First-principles data

- monoclinic C8H16N6NiO4 (P21/c): r²SCAN+rVV10 E_above_hull 186 meV/atom, atomisation energy per atom 4.45 eV/atom, crystal density 1.79 g cm⁻³
- tetragonal Bi1 Cl6 K1 Sn1 (P42nm): r²SCAN+rVV10 E_above_hull 65 meV/atom, atomisation energy per atom 3.08 eV/atom, crystal density 3.31 g cm⁻³, formation energy E_f calculated with spin–orbit coupling (SOC) -1.378 eV/atom
- tetragonal O3 W1 (P-421m): r2SCAN E_above_hull 0.0 meV/atom, atomisation energy per atom 6.43 eV/atom, crystal density 6.90 g cm⁻³, formation energy E_f calculated with spin–orbit coupling (SOC) -2.294 eV/atom; vs experimental value: O3 W1 (P21/c): cohesive energy = 2439.8 kJ/mol, or 6.3217 eV per atom (enthalpy of atomisation at 298.15 K), density = 7.16 g/cm³; O3 W1 (yellow, P21/c): formation enthalpy = -200.8 kcal/mol (298 K)
- ZrSnSe3 (Pnma): r²SCAN+rVV10 E_above_hull 0.0 meV/atom, atomisation energy per atom 4.65 eV/atom, crystal density 5.47 g cm⁻³, formation energy E_f calculated with spin–orbit coupling (SOC) -1.131 eV/atom